First-principles data

Formula  Space group  Theory  Remark  Result
ZnZr2  I4/mmm  MACE-MPA-0 (machine-learned potential)  -  unit-cell volume 122.1 Å³; number of atoms in the cell 6
monoclinic In₂PAs  Cm  PET-OMat-S (machine-learned potential)  -  volume of the unit cell 672.6 Å³; number of formula units Z 6; volume per atom 28.03 Å³
rhombohedral MgZnO₂  R-3m  PBEsol  -  cell volume V (hexagonal axes, 12 atoms) 114.5 Å³
tetragonal Ce₂PuO₄Se  P4/mmm  r²SCAN+U  -  unit cell volume 138.2 Å³; number of atoms in the cell 8
CuAu-I-type NiMn  -  MACE-MPA-0 (machine-learned potential)  -  unit cell volume 25.26 Å³; number of atoms in the cell 2; volume per atom 12.63 Å³
PbSn2CdTe4  Pmmm  SG4  -  unit-cell volume 241.8 Å³; number of atoms in the cell 8
orthorhombic Zr₃Bi₂Te  Cmcm  r²SCAN+rVV10  -  conventional cell volume 586.8 Å³; number of formula units Z 4; volume per atom 24.45 Å³
triclinic C₉H₁₁N₃O₂S  P-1  r²SCAN+rVV10  -  unit cell volume 478.9 Å³; number of atoms in the cell 52; volume per atom 9.210 Å³
Ta4AlC3  P63/mmc  MS2  -  cell volume V (16 atoms) 201.9 Å³
monoclinic VSn₃S₂Se₆  P2/m  r²SCAN+rVV10  -  volume of the unit cell (12 atoms) 289.3 Å³
Sc3TiP4  Cmmm  r2SCAN  -  unit cell volume 285.1 Å³; number of formula units Z 2
orthorhombic Si₄C₃Ge  Amm2  PET-OMat-S (machine-learned potential)  -  unit cell volume (16 atoms) 205.6 Å³
trigonal Cd₃Se₂Te  P-3m1  WC  -  unit cell volume 141.8 Å³; number of formula units Z 1; volume per atom 23.63 Å³
PbSi3  P2/m  CHGNet 0.3.0 (machine-learned potential)  doubtful: it relaxed to a cell whose proportions differ from the given one's by over 8%  unit-cell volume 198.2 Å³; number of formula units Z 2; volume per atom 24.77 Å³
rhombohedral Na₂SrPbI₆  R3  PBEsol  -  cell volume (hexagonal axes) 1218 Å³; number of atoms in the cell 30
triclinic Bi₃GeVMoO₁₂  P1  r2SCAN  -  conventional cell volume (18 atoms) 242.1 Å³
monoclinic Sc₂TaNbO₈  P2  r2SCAN  -  unit-cell volume 139.7 Å³; number of formula units Z 1
orthorhombic NaCuHfSe₃  Pnma  r²SCAN+rVV10  -  unit cell volume 520.3 Å³; number of formula units Z 4
cubic MgPd₂Ag  Fm-3m  r2SCAN  -  volume of the conventional unit cell 253.5 Å³; number of atoms in the cell 16; volume per atom 15.84 Å³
Sr2GaTaO6  I4/m  PET-OMAD-S (machine-learned potential)  -  volume of the unit cell (Z = 2) 243.6 Å³; volume per atom 12.18 Å³
hexagonal InAlO₃  P6₃/mmc  PBEsol  -  volume of the conventional unit cell 109.5 Å³; number of formula units Z 2
tetragonal NbZrO₄  P-4m2  SevenNet-0 (machine-learned potential)  -  unit cell volume (Z = 1) 68.44 Å³
monoclinic Rh₈Pt₃  C2/m  r2SCAN  -  unit cell volume 311.1 Å³; number of formula units Z 2
trigonal GaAl₂P₃  P3m1  PW91  -  conventional cell volume (Z = 1) 127.3 Å³; volume per atom 21.21 Å³